DFT results

film of rhombohedral InSe (0001) on tetragonal BaWO₄ (101)
functional: r2SCAN+rVV10
work of separation: 0.23 J/m²
shortest distance across: 3.12 Å
interface dipole: 0.28 eV

hexagonal Pd₃Au₃Al₂ [P6̄2m]
functional: r2SCAN
mean Bader basin volume (Pd): 18.2 Å³
mean Bader basin volume (Au): 19.4 Å³
mean Bader basin volume (Al): 6.4 Å³

LiMgCdAlS4 [Pc], P on S's site
functional: r2SCAN+rVV10, against HSE06's band edges
defect's donor level, below the conduction-band bottom: 3.04 eV
defect's acceptor level, above the valence-band top: 2.00 eV
defect's deepest level, from the nearer band edge: 2.00 eV
peak energy of the acceptor's emission: 1.34 eV
defect's classical barrier to capture: 0.66 eV

YHf2Pd9 [P4/mmm]
functional: r2SCAN
colour CIELAB (L*): 82
colour CIELAB (a*): -1
colour CIELAB (b*): -3
colour CIELAB (C*): 3